Simulation summary

## Nd2Zn6Ge3 (P-62m), wavelength: 918, thickness: 10
r²SCAN results
CIELAB b*: 0.0
chroma C*: 2
solar-weighted absorptance of a planar surface: 43 %
luminous transmittance in daylight (10 nm film): 10 %
spectral width of the hyperbolic region: 0.00 eV
difference in %R between polarizations (λ = 918 nm): 1 points